Compound	Symmetry	Case	Theory	Cell volume per atom [A^3/atom]
zinc-blende beryllium sulfide	F-43m	(001)-plane biaxial strain: -1%	vdW-DF3-opt2	14